Simulation summary

1. tetragonal La₂Pd₂AsPO₂ [P4mm]: r2SCAN (remark: without LO-TO splitting) highest optical phonon frequency at Γ 398 cm⁻¹
2. rhombohedral Ga₃VO₇ [R3m]: r2SCAN (remark: without LO-TO splitting) highest optical phonon frequency at Γ 1014 cm⁻¹